DFT results

- FeAlO4 [I41md, tetragonal]: DFT (PBEsol) (remark: not the ground state) net moment per formula unit 3.00 μB
- Ag2Sb4Te3 [P-3m1, trigonal]: r2SCAN meta-GGA net moment per formula unit 0.00 μB
- UNi4In [F-43m, cubic]: r2SCAN meta-GGA (remark: the magnetic order is undecided) net moment per formula unit 0.00 μB
- BaCa2Bi3 [P4/mmm, tetragonal]: rev-vdW-DF2 net moment per formula unit 0.00 μB
- NiCu2Al3 [P-3m1, trigonal]: revTPSS net moment per formula unit 0.00 μB
- GdFeO3 perovskite: r2SCAN meta-GGA (remark: the magnetic order is undecided) net moment per formula unit 0.00 μB
- NiAsO3 [P-31m]: r2SCAN meta-GGA net moment per formula unit 0.00 μB
- VMoN2 [P4/mmm, tetragonal]: HSE06 hybrid DFT (remark: doubtful) net moment per formula unit 0.04 μB
- Cd3SiO5 [P4/nmm]: r2SCAN meta-GGA net moment per formula unit 0.00 μB
- KBiSe2 [Fdd2, orthorhombic]: r2SCAN+rVV10 net moment per formula unit 0.00 μB
- CdZnSn2N4 [Pc, monoclinic]: r2SCAN+rVV10 net moment per formula unit 0.00 μB
- Hf2TiCrN4 [P2/m, monoclinic]: r2SCAN+rVV10 (remark: another spin order may be lower) net moment per formula unit 1.91 μB
- Eu2HOBr [Cmme, orthorhombic]: r2SCAN meta-GGA net moment per formula unit 14.0 μB
- quadruple perovskite CaCu3Mn4O12 [Im-3, cubic]: r2SCAN meta-GGA net moment per formula unit 9.0 μB
- Zr2NbO2N3 [Cmc21, orthorhombic]: r2SCAN meta-GGA net moment per formula unit 0.00 μB
- TaV3O8 [C2/m, monoclinic]: DFT (PBE) (remark: another spin order may be lower) net moment per formula unit 4.00 μB